Calculated properties

According to r²SCAN+rVV10 with HSE06 band edges, a MoSTe/antimonene heterobilayer (remark: this method failed a lab check: barrier for holes) has a hole barrier from antimonene into MoSTe of -0.0467 eV.

At the r²SCAN+rVV10 level, a-SiO2-CaO-B2O3 (molar ratio 67:24.9:8.1) (remark: a learned potential made the glass) shows a phonon heat capacity Cv(100 K) in the harmonic approximation of 0.290 kJ/(kg K), a phonon heat capacity Cv(150 K) in the harmonic approximation of 0.441 kJ/(kg K), a phonon heat capacity Cv(200 K) in the harmonic approximation of 0.564 kJ/(kg K), a phonon heat capacity Cv(250 K) in the harmonic approximation of 0.665 kJ/(kg K), a phonon heat capacity Cv(300 K) in the harmonic approximation of 0.749 kJ/(kg K) and a phonon heat capacity Cv(400 K) in the harmonic approximation of 0.876 kJ/(kg K).

According to r²SCAN+rVV10, As1 Te3 in R-3m has a mean atomic volume of 29 A^3/atom.

According to r²SCAN, a (001)-oriented surface of Rb1 Sc2 Te2 Th1 in P4/mmm (a different cut) has a surface energy per unit area of 0.5 J/m2.